Calculated properties

calcium palladium germanide Ca2Pd2Ge in Fdd2, orthorhombic by r2SCAN + SOC (remark: The undoped crystal's own electrons and holes change the coefficient by 10 μV/K or more up to 10²⁰ per cm³ at 300 K, up to 10²¹ at 600 K and up to 10²¹ at 900 K, and the second set's often at heavier doping and lower temperature too. Those values, of which some even have their sign reversed, hang on the overlap, and on giving electrons and holes the same relaxation time. HSE06 gives these bands no gap) → intrinsic S_cc(300 K) -77 μV K⁻¹, intrinsic S_cc(600 K) -80 μV K⁻¹, intrinsic S_cc(900 K) -52 μV K⁻¹
yttrium aluminum technetium oxide Y24Al7TcO48 in P1, triclinic by r2SCAN → crystal density 5.05 g/cm³, formation energy ΔE_cp relative to the most competing phases 49 meV atom⁻¹, cohesive energy (E_coh) 6.98 eV/atom
BaTaO2N in P4/mmm, holes by HSE06 + SOC → thermoelectric power (TEP) at 300 K with doping of 1e+18 per cubic centimetre 451 μV K⁻¹, thermoelectric power (TEP) at 300 K with doping of 1e+19 per cubic centimetre 264 μV K⁻¹, thermoelectric power (TEP) at 300 K with doping of 1e+20 per cubic centimetre 133 μV K⁻¹, thermoelectric power (TEP) at 300 K with doping of 1e+21 per cubic centimetre 88 μV K⁻¹
ZrPS in Immm, orthorhombic by r2SCAN → interband part of Im ε(ω) at a photon energy of 3 eV 16, interband part of Im ε(ω) at a photon energy of 5 eV 11